Crystal; Symmetry; Method; Convex hull distance ΔE_hull [meV/atom]; Cohesive energy [eV per atom]; Density of states at the Fermi level [per eV per atom]; Bare Sommerfeld coefficient [mJ/(mol K²)]; Crystal density [g/cm^3]; Spin-orbit-corrected formation energy per atom [eV per atom]
Cu1 Ni3 Pt1; C2/m, #12; r²SCAN; 113; 4.68; 0.90; 10.55; 12.16; 0.022
Ge1 Pt5 Sb1; P4/mmm, #123; r²SCAN; 108; 5.20; 0.58; 9.52; 16.38; -0.181